Q: What does r²SCAN give for Ba2CoTaO6 [I4/mmm]?
A: The volume of the conventional unit cell (20 atoms) is 266.8 Å³ and the volume per atom is 13.34 Å³.

Task: estimate the r²SCAN result for BaCu2O3 [I41/amd, tetragonal].
Answer: volume of the conventional unit cell 344.6 Å³ and number of formula units Z 4